Simulation summary

Compound	Symmetry	Functional	Lightness (L*)	CIE 1976 a* coordinate	b* coordinate in CIELAB colour space	C*_ab
Er5Au2Sb	I4/mcm	r2SCAN meta-GGA	75	3	8	8
La5PtSe4	I4/mmm	r²SCAN+rVV10	51	7	1	7
Nb5Ir4Ga	P4/mmm	r2SCAN meta-GGA	80	-2	-1	2
tetragonal Y2Ir3AuSi4	P-4m2	r2SCAN meta-GGA	75	1	14	14
tetragonal Co2MnGe	P4/mmm	r2SCAN meta-GGA	75	0.00	-5	5
ErPdZn	P-62m	r2SCAN meta-GGA	78	8	6	10
tetragonal Mn2As	P4/nmm	r2SCAN meta-GGA	74	-1	3	3
orthorhombic V2IrSi	Immm	r2SCAN meta-GGA	79	1	0.00	1
FeNiPt2	P4/mmm	r2SCAN meta-GGA	84	1	-4	4
monoclinic V2W6Al	C2/m	r2SCAN meta-GGA	81	0.00	3	3
tetragonal Mn3Rh4Ge	I4/mmm	r2SCAN meta-GGA	76	0.00	4	4
Ra2CaReO6	Fm-3m	r2SCAN meta-GGA	44	0.00	-8	8
BaSnBi	Cmcm	r²SCAN+rVV10	80	-1	0.00	1
hexagonal Y2BiAs	P6_3/mmc	r²SCAN+rVV10	67	1	-6	6
orthorhombic La2Ag2In3	Cmcm	r2SCAN meta-GGA	79	-1	7	7
monoclinic Cu2Ag5Au5	C2/m	r2SCAN meta-GGA	89	4	21	22